Computed values

According to r2SCAN+U, V2O3F in Amm2 has a N_V (300 K) of 5.7e+19 cm^-3, a separation of the two highest valence bands in the VBM spin channel of 0.02 eV and a magnitude of the VBM offset between spin channels of 1.86 eV. According to r2SCAN+rVV10, Na3GdCl6 in R3 has a N_V (300 K) of 1.4e+20 cm^-3, a separation of the two highest valence bands in the VBM spin channel of 0.00 eV and a magnitude of the VBM offset between spin channels of 0.13 eV. At the r2SCAN+U+rVV10 level, C4H10CoKN2O7 in P2/c shows a N_V (300 K) of 3.2e+20 cm^-3 and an energy separation ΔE to the next valence band of 0.00 eV. At the r2SCAN+U level, Hg2Co3O8 in P-1 shows a N_V (300 K) of 1.4e+20 cm^-3, a separation of the two highest valence bands in the VBM spin channel of 0.24 eV and a magnitude of the VBM offset between spin channels of 0.08 eV. According to r2SCAN+rVV10, C22H24CuN6O10 in P-1 has a N_V (300 K) of 5.6e+20 cm^-3, a separation of the two highest valence bands in the VBM spin channel of 0.53 eV and a magnitude of the VBM offset between spin channels of 0.13 eV. According to r²SCAN, Rb3LaPu2O9 in P3m1 has a N_V (300 K) of 8.8e+20 cm^-3, a separation of the two highest valence bands in the VBM spin channel of 0.01 eV and a magnitude of the VBM offset between spin channels of 0.96 eV. According to r2SCAN+U, NaPbMoF6 in P-31c has a N_V (300 K) of 1.3e+20 cm^-3, a separation of the two highest valence bands in the VBM spin channel of 0.05 eV and a magnitude of the VBM offset between spin channels of 1.76 eV. At the r2SCAN+U level, MgNiPuO6 in C2/c shows a N_V (300 K) of 2e+20 cm^-3, a separation of the two highest valence bands in the VBM spin channel of 0.07 eV and a magnitude of the VBM offset between spin channels of 0.20 eV. According to r2SCAN+U, NaTl2WF6 in C2/m has a N_V (300 K) of 1.5e+21 cm^-3, a separation of the two highest valence bands in the VBM spin channel of 0.00 eV and a magnitude of the VBM offset between spin channels of 2.57 eV.